First-principles data

| Formula | Symmetry | Method | Result |
|---|---|---|---|
| CsIO3 | R3m | RPBE | conventional cell volume (hexagonal axes) 398.4 Å³; number of atoms in the cell 15 |
| Pt7Ag | R-3m | EAM (force field) | conventional cell volume (hexagonal axes) 363.9 Å³; number of formula units Z 3 |